First-principles data

formula	space group	method	remark	result
tetragonal Cu1 Ru1 Sc1 Zr1	No. 129	DFT-r2SCAN	-	volume of the conventional unit cell 136.6 Å³; number of atoms in the cell 8
B3 zinc oxide	-	PET-OMat-S (machine-learned potential)	-	conventional cell volume (Z = 4) 99.16 Å³; volume per atom 12.40 Å³
orthorhombic iridium(III) sulfide	No. 60	vdW-DF3-opt2	-	volume of the conventional unit cell 316.4 Å³; number of atoms in the cell 20; volume per atom 15.82 Å³
rhombohedral Fe1 La2 Te1	No. 166	DFT-r2SCAN	-	unit cell volume (hexagonal axes) 379.8 Å³; number of formula units Z 3
cubic Au1 Sn2	No. 225	PW91	-	volume of the unit cell 314.7 Å³; number of atoms in the cell 12; volume per atom 26.23 Å³
monoclinic Nb3 U1	No. 10	DFT-r2SCAN	-	conventional cell volume (Z = 16) 1191 Å³
CdGa3	Cmmm	DFT-PBEsol	doubtful: it relaxed to a cell whose proportions differ from the given one's by over 8%	cell volume V (Z = 2) 149.9 Å³; volume per atom 18.74 Å³
rhombohedral C2 Cr1 Ti1	No. 166	DFT-r2SCAN	-	unit-cell volume (hexagonal axes) 109.5 Å³; number of atoms in the cell 12
monoclinic Al1 Ga1 N4 Sc2	No. 8	DFT-HSE06	-	unit-cell volume (16 atoms) 161.9 Å³; volume per atom 10.12 Å³
MgCoAu2B	P4/mmm	DFT-PBEsol	-	cell volume V (5 atoms) 71.31 Å³
tetragonal Cd1 Co1 Mn1 Si1	No. 99	PET-OMat-S (machine-learned potential)	-	unit cell volume 53.99 Å³; number of atoms in the cell 4
trigonal B4 C16 Hg1 N16 Sn1	No. 164	HSE06+D3	-	unit cell volume 641.4 Å³; number of atoms in the cell 38
monoclinic Al1 In5 Sb6	No. 6	BEEF-vdW	-	unit-cell volume (Z = 1) 433.4 Å³; volume per atom 36.11 Å³
Ba2HfO4	I4/mmm	MACE-MPA-0 (machine-learned potential)	-	unit cell volume (14 atoms) 240.2 Å³
tetragonal Cr5 V3	No. 123	PET-OMat-S (machine-learned potential)	-	unit cell volume 97.12 Å³; number of atoms in the cell 8
rhombohedral Co3 Mn1	No. 166	PET-OMat-S (machine-learned potential)	-	unit cell volume (hexagonal axes, Z = 3) 137.1 Å³